Computed values

[r2SCAN] Ba2Pd4AgIn3 (space group No. 115): permittivity at 633 nm (ε1) = -9.0, permittivity at 633 nm (ε2) = 12
[r2SCAN] Cs2NaAu2 (space group No. 15): permittivity at 633 nm (ε1) = 1.3, permittivity at 633 nm (ε2) = 6.4
[r2SCAN+rVV10] La5Te4S (space group I4/mmm): permittivity at 633 nm (ε1) = 0.47, permittivity at 633 nm (ε2) = 3.6
[r2SCAN] MgZr (space group No. 129): permittivity at 633 nm (ε1) = -5.4, permittivity at 633 nm (ε2) = 28
[r2SCAN] SrAg4Au (space group No. 216): permittivity at 633 nm (ε1) = -11, permittivity at 633 nm (ε2) = 12
[r2SCAN] YSc2PtGa3Ge2 (space group No. 38): permittivity at 633 nm (ε1) = 8.2, permittivity at 633 nm (ε2) = 22
[r2SCAN] CaLaAl2 (space group Amm2): permittivity at 633 nm (ε1) = -0.59, permittivity at 633 nm (ε2) = 16
[r2SCAN] Nb3MoIr4 (space group No. 47): permittivity at 633 nm (ε1) = 11, permittivity at 633 nm (ε2) = 26
[r2SCAN] Rh2Zn5Ga (space group No. 55): permittivity at 633 nm (ε1) = -5.3, permittivity at 633 nm (ε2) = 8.3
[r2SCAN] La3In2Al4 (space group No. 12): permittivity at 633 nm (ε1) = 3.2, permittivity at 633 nm (ε2) = 16
[r2SCAN] Sc6AsTe3S2 (space group No. 12): permittivity at 633 nm (ε1) = 1.0, permittivity at 633 nm (ε2) = 12
[r2SCAN] Sc2Zn5Sn (space group No. 63): permittivity at 633 nm (ε1) = -2.1, permittivity at 633 nm (ε2) = 18
[r2SCAN] NbNi2Pt2 (space group No. 15): permittivity at 633 nm (ε1) = 2.6, permittivity at 633 nm (ε2) = 36
[r2SCAN] La2Ni3CuSi4 (space group No. 115): permittivity at 633 nm (ε1) = -0.37, permittivity at 633 nm (ε2) = 12
[r2SCAN] NiCu2 (space group No. 62): permittivity at 633 nm (ε1) = -9.2, permittivity at 633 nm (ε2) = 18
[r2SCAN] ZrPdAl5 (space group No. 123): permittivity at 633 nm (ε1) = 2.7, permittivity at 633 nm (ε2) = 20
[r2SCAN] EuNi2Si2 (space group I4/mmm): permittivity at 633 nm (ε1) = -2.6, permittivity at 633 nm (ε2) = 8.1
[r2SCAN] La4Au3Ga (space group Pmm2): permittivity at 633 nm (ε1) = -6.9, permittivity at 633 nm (ε2) = 16
[r2SCAN] ZrNb2Ru3 (space group No. 65): permittivity at 633 nm (ε1) = 12, permittivity at 633 nm (ε2) = 25
[r2SCAN] Hf2Ni2Ir4B (space group No. 139): permittivity at 633 nm (ε1) = 17, permittivity at 633 nm (ε2) = 28
[r2SCAN] Nb3Se3S (space group No. 176): permittivity at 633 nm (ε1) = 11, permittivity at 633 nm (ε2) = 14
[r2SCAN+rVV10] Ba4Se2IBr (space group No. 10): permittivity at 633 nm (ε1) = 0.37, permittivity at 633 nm (ε2) = 0.68
[r2SCAN] Ba2Au3AlSn4 (space group No. 115): permittivity at 633 nm (ε1) = 1.7, permittivity at 633 nm (ε2) = 20
[r2SCAN] AlB2-type VB2 (space group P6/mmm): permittivity at 633 nm (ε1) = -7.5, permittivity at 633 nm (ε2) = 15